Simulation summary

orthorhombic barium gallium americium oxide BaGa<sub>4</sub>AmO<sub>8</sub> (space group Imm2) | DFT-r2SCAN | magnitude of m<sub>s</sub>(Am) with SOC 5.92 μ_B
cubic Cs<sub>2</sub>LiCeAt<sub>6</sub> (space group Fm-3m) | r²SCAN+rVV10 | magnitude of m<sub>s</sub>(Ce) with SOC 1.05 μ_B | net spin moment with SOC 1.01 μB per formula unit
CrPaTe4 (space group C2/m) | r²SCAN+rVV10 | magnitude of m<sub>s</sub>(Cr) with SOC 3.24 μ_B
monoclinic calcium europium iridium oxide CaEu<sub>2</sub>IrO<sub>6</sub> (space group P2<sub>1</sub>/c) | DFT-r2SCAN | magnitude of m<sub>s</sub>(Eu) with SOC 6.20 μ_B | magnitude of m<sub>s</sub>(Ir) with SOC 0.66 μ_B | magnitude of m<sub>s</sub>(O) with SOC 0.12 μ_B | net spin moment with SOC 11.17 μB per formula unit
tetragonal Ni<sub>2</sub>PtZn intermetallic (space group I4/mmm) | DFT-r2SCAN | magnitude of m<sub>s</sub>(Ni) with SOC 0.59 μ_B | magnitude of m<sub>s</sub>(Pt) with SOC 0.22 μ_B | net spin moment with SOC 1.27 μB per formula unit
KAuNpSe3 (space group Cmcm) | r²SCAN+rVV10 | magnitude of m<sub>s</sub>(Np) with SOC 2.95 μ_B | net spin moment with SOC 2.88 μB per formula unit
RbCrSnSe4 (space group Pm) | r²SCAN+rVV10 | magnitude of m<sub>s</sub>(Cr) with SOC 2.91 μ_B
hexagonal manganese antimonide Mn<sub>5</sub>Sb<sub>4</sub> (space group P-6m2) | DFT-r2SCAN | magnitude of m<sub>s</sub>(Sb) with SOC 0.15 μ_B | net spin moment with SOC 18.07 μB per formula unit
tetragonal Fe<sub>6</sub>RhPt intermetallic (space group P4/mmm) | DFT-r2SCAN | magnitude of m<sub>s</sub>(Rh) with SOC 1.01 μ_B | magnitude of m<sub>s</sub>(Pt) with SOC 0.59 μ_B | net spin moment with SOC 19.03 μB per formula unit
monoclinic cerium plutonium tantalum nitride Ce<sub>2</sub>PuTaN<sub>6</sub> (space group P2<sub>1</sub>/c) | DFT-r2SCAN | magnitude of m<sub>s</sub>(Pu) with SOC 2.54 μ_B | net spin moment with SOC 2.81 μB per formula unit
tetragonal cobalt platinum phosphide CoPt<sub>5</sub>P (space group P4/mmm) | DFT-r2SCAN | magnitude of m<sub>s</sub>(Co) with SOC 2.41 μ_B
orthorhombic Tl<sub>2</sub>FeCl<sub>3</sub>F (space group Immm) | r²SCAN+U+rVV10 | magnitude of m<sub>s</sub>(Fe) with SOC 3.38 μ_B